First-principles data

* BaCaZnSb2 (Cmc21), holes: r2SCAN + SOC (remark: The undoped crystal's own electrons and holes change the coefficient by 10 μV/K or more up to 10¹⁸ per cm³ at 300 K, up to 10¹⁹ at 600 K and up to 10¹⁹ at 900 K, and the second set's often at heavier doping and lower temperature too. Those values, of which some even have their sign reversed, hang on the gap, and on giving electrons and holes the same relaxation time. r2SCAN usually makes a gap too narrow. HSE06 gives these bands a gap of 0.36 eV) highest power factor over relaxation time (with a coefficient of at least 100 microvolt per K, 300 K) 3.4 ×10¹⁰ W/(m K² s)